DFT results

| Formula | Space group | Functional | Result |
|---|---|---|---|
| orthorhombic Ga2PAs | Pmn21 | DFT (PBEsol) | volume of the conventional unit cell 170.6 Å³; number of formula units Z 2 |
| InGaPAs | R3m | DFT (PBE) | volume of the unit cell (hexagonal axes) 301.1 Å³; number of atoms in the cell 12 |
| orthorhombic MnIrB | Cmcm | r2SCAN meta-GGA | cell volume (Z = 4) 129.0 Å³ |
| monoclinic Ag2Cu3PdSn2 | Pm | DFT (PBE) | cell volume V 132.1 Å³; number of formula units Z 1 |
| cubic MoIr | Pm-3m | DFT (PBE) | cell volume V (2 atoms) 31.14 Å³; volume per atom 15.57 Å³ |
| rock-salt PbSe | Fm-3m | DFT-LDA | conventional cell volume 220.0 Å³; number of atoms in the cell 8; volume per atom 27.50 Å³ |
| tetragonal Rb2MgCl2Br2 | I4/mmm | HSE06 hybrid DFT | unit cell volume 438.1 Å³; number of formula units Z 2 |
| hexagonal BaHOCl | P63mc | optPBE-vdW | unit cell volume (8 atoms) 178.1 Å³; volume per atom 22.27 Å³ |
| monoclinic KPrPdO3 | C2/m | r2SCAN meta-GGA | cell volume 379.0 Å³; number of formula units Z 4 |
| In2GaP2As | I-4m2 | GFN1-xTB (tight binding) | conventional cell volume (Z = 2) 302.2 Å³ |
| hexagonal Cu3Ta7O19 | P63/m | r2SCAN meta-GGA | unit cell volume (58 atoms) 679.2 Å³ |
| monoclinic ScGaN2 | P2/m | r²SCAN0 | volume of the conventional unit cell 123.1 Å³; number of formula units Z 3 |